Calculated properties

crystal  space group  case  method  remark  result
tetragonal Ti₃AuIn₂ intermetallic  P4/mmm, No. 123  ε_biax = +3% in the (001) plane, all other strains zero  rSCAN  -  electronic density of states near the Fermi level (within about 0.2 eV) 0.910 states/eV per atom
Nb2ReS6  Cm  -  rVV10  -  electronic density of states near the Fermi level (within about 0.2 eV) 0.443 states/eV per atom; modulus of rigidity (Hill average) 32.34 GPa; Hill-averaged Young's modulus 81.19 GPa; Voigt-Reuss-Hill Poisson ratio ν_VRH 0.255
monoclinic Ti₂Nb₅ intermetallic  C2/m, No. 12  -  HSEsol+SOC  -  electronic density of states near the Fermi level (within about 0.2 eV) 1.157 states/eV per atom
orthorhombic barium copper oxide (Ba₃Cu₂O₅)  Immm, No. 71  -  HISS  -  electronic density of states near the Fermi level (within about 0.2 eV) 0.132 states/eV per atom
tetragonal Ba₄Mg₅La intermetallic  P4/mmm, No. 123  (110) slab, thickness t = 5.9 Å  HSE06 hybrid DFT  doubtful  electronic density of states near the Fermi level (within about 0.2 eV) 1.003 states/eV per atom
GaAl5  P-3m1  (10-10) surface, 7.4 Å film  DFT (PBEsol)  -  electronic density of states near the Fermi level (within about 0.2 eV) 0.436 states/eV per atom
trigonal VPtS₃Te  P3m1, No. 156  at the lattice parameters of SnPtS₃Te  PBEsol+SOC  -  electronic density of states near the Fermi level (within about 0.2 eV) 0.453 states/eV per atom; highest spin magnetic moment among all atomic sites 1.389 μ_B; maximum on-site orbital magnetic moment (absolute value) 0.022 μ_B
La2ScSnN  P4/mmm  on the lattice of La2YSnN  HSE06 hybrid DFT  -  electronic density of states near the Fermi level (within about 0.2 eV) 0.829 states/eV per atom
hexagonal barium platinum copper antimonide (Ba₂PtCuSb₂)  P6̄m2, No. 187  -  TPSS  -  electronic density of states near the Fermi level (within about 0.2 eV) 0.414 states/eV per atom
tetragonal HfZrSn intermetallic  I4mm, No. 107  -  DFT-LDA  -  electronic density of states near the Fermi level (within about 0.2 eV) 0.626 states/eV per atom; average vF 2.922 10⁵ m/s
rhombohedral Pd₇Ag₆ intermetallic  R3̄m, No. 166  (101̄1) slab, thickness t = 4.4 Å  HSE06 hybrid DFT  -  electronic density of states near the Fermi level (within about 0.2 eV) 0.404 states/eV per atom
tetragonal CoNi₂Zn₃ intermetallic  P4/mmm, No. 123  -  DFT-LDA  -  electronic density of states near the Fermi level (within about 0.2 eV) 0.507 states/eV per atom
monoclinic hafnium tantalum tin sulfide (HfTaSnS₆)  Cm, No. 8  -  OFR2  -  electronic density of states near the Fermi level (within about 0.2 eV) 0.241 states/eV per atom
tetragonal magnesium manganese nickel carbide (MgMnNi₂C)  P4/mmm, No. 123  -  MVS  not the ground state  electronic density of states near the Fermi level (within about 0.2 eV) 0.798 states/eV per atom; spin polarisation in the vicinity of the Fermi level 20.89 %; highest spin magnetic moment among all atomic sites 2.794 μ_B
I  I4/mmm  at 4 GPa  PBEsol+D3(BJ)  -  electronic density of states near the Fermi level (within about 0.2 eV) 0.444 states/eV per atom; average vF 13.42 10⁵ m/s
triclinic palladium silver gallium fluoride (PdAg₂GaF₆)  P1̄, No. 2  (110) slab, thickness t = 6.5 Å  HSE06 hybrid DFT  -  electronic density of states near the Fermi level (within about 0.2 eV) 0.254 states/eV per atom